{"compound": "ScRh3", "space_group": "I4/mmm", "method": "r2SCAN", "reflectance (450 nm) [%]": 60, "reflectance (550 nm) [%]": 63, "reflectance (633 nm) [%]": 64, "reflectance (650 nm) [%]": 65}
{"compound": "Ca3Rh4Sn4", "space_group": "I-43m, no. 217", "method": "r2SCAN", "reflectance (450 nm) [%]": 44, "reflectance (550 nm) [%]": 46, "reflectance (633 nm) [%]": 47, "reflectance (650 nm) [%]": 48}